First-principles data

* InAgTlBr₅ in C2/c: r2SCAN+rVV10 magnitude of the In quadrupole coupling constant 55.8 MHz, highest-frequency In NQR line 9.26 MHz
* AuPdTiHf in P4mm: r2SCAN meta-GGA magnitude of the Ti quadrupole coupling constant 10.4 MHz, highest-frequency Ti NQR line 2.23 MHz, principal EFG component V_zz at the Pd site -8.59 ×10²¹ V/m², asymmetry parameter η of the Pd EFG tensor 0.00, magnitude of the Pd quadrupole coupling constant 137 MHz, highest-frequency Pd NQR line 41.1 MHz
* C₇H₅F₂NO in P2₁/c: r2SCAN+rVV10 magnitude of the N quadrupole coupling constant 3.02 MHz, highest-frequency N NQR line 2.51 MHz
* VZrGe in I4/mmm: r2SCAN meta-GGA magnitude of the V quadrupole coupling constant 1.30 MHz, highest-frequency V NQR line 0.259 MHz, principal EFG component V_zz at the Ge site 0.23 ×10²¹ V/m², asymmetry parameter η of the Ge EFG tensor 0.00, magnitude of the Ge quadrupole coupling constant 1.08 MHz, highest-frequency Ge NQR line 0.179 MHz
* MgAcON in Pca2₁: r2SCAN meta-GGA magnitude of the N quadrupole coupling constant 0.310 MHz, highest-frequency N NQR line 0.307 MHz
* ZnSrOTe in Pnma: r2SCAN meta-GGA magnitude of the Zn quadrupole coupling constant 23.3 MHz, highest-frequency Zn NQR line 6.96 MHz, principal EFG component V_zz at the O site 8.12 ×10²¹ V/m², asymmetry parameter η of the O EFG tensor 0.39, magnitude of the O quadrupole coupling constant 5.03 MHz, highest-frequency O NQR line 1.47 MHz
* CsHSO4 in P21/c: r2SCAN meta-GGA magnitude of the H quadrupole coupling constant 0.177 MHz, highest-frequency H NQR line 0.140 MHz, principal EFG component V_zz at the S site 5.64 ×10²¹ V/m², asymmetry parameter η of the S EFG tensor 0.28, magnitude of the S quadrupole coupling constant 9.46 MHz, highest-frequency S NQR line 4.79 MHz
* ThBaK₂O₄ in P2/m: r2SCAN meta-GGA magnitude of the Th quadrupole coupling constant 3887 MHz, highest-frequency Th NQR line 1153 MHz
* GaTiMg₂ in P4/mmm: r2SCAN meta-GGA magnitude of the Ti quadrupole coupling constant 7.01 MHz, highest-frequency Ti NQR line 1.50 MHz, principal EFG component V_zz at the Ga site 6.68 ×10²¹ V/m², asymmetry parameter η of the Ga EFG tensor 0.00, magnitude of the Ga quadrupole coupling constant 27.6 MHz, highest-frequency Ga NQR line 13.8 MHz
* MgMn₂P₂O₈ in P1̄: r2SCAN+U magnitude of the Mn quadrupole coupling constant 46.9 MHz, highest-frequency Mn NQR line 13.7 MHz, principal EFG component V_zz at the P site -1.09 ×10²¹ V/m², asymmetry parameter η of the P EFG tensor 0.82
* RhCoNiO₄ in P4₁22: r2SCAN+U magnitude of the Co quadrupole coupling constant 7.31 MHz, highest-frequency Co NQR line 1.56 MHz, principal EFG component V_zz at the Rh site -9.44 ×10²¹ V/m², asymmetry parameter η of the Rh EFG tensor 0.54
* C₃₆H₃₀Ge₂O₂ in P1̄: r2SCAN+rVV10 magnitude of the O quadrupole coupling constant 17.4 MHz, highest-frequency O NQR line 4.92 MHz
* Zn₂Pt₈Sb in C2/m: r2SCAN meta-GGA magnitude of the Sb quadrupole coupling constant 179 MHz, highest-frequency Sb NQR line 52.0 MHz
* Ga₂Ir₂MnTi₂Mg in P4̄m2: r2SCAN meta-GGA magnitude of the Ti quadrupole coupling constant 4.34 MHz, highest-frequency Ti NQR line 0.899 MHz, asymmetry parameter η of the Mn EFG tensor 0.00
* AcYO₂Se in P4mm: r2SCAN meta-GGA magnitude of the O quadrupole coupling constant 0.365 MHz, highest-frequency O NQR line 0.099 MHz, principal EFG component V_zz at the Se site 2.09 ×10²¹ V/m², asymmetry parameter η of the Se EFG tensor 0.00
* LiBaPO4 in P31c: r2SCAN meta-GGA magnitude of the Ba quadrupole coupling constant 75.8 MHz, highest-frequency Ba NQR line 37.9 MHz, principal EFG component V_zz at the P site 0.72 ×10²¹ V/m², asymmetry parameter η of the P EFG tensor 0.01